CuNbO3 (space group R-3) by r2SCAN => unit-cell volume (hexagonal axes, 30 atoms) 341.0 Å³, volume per atom 11.37 Å³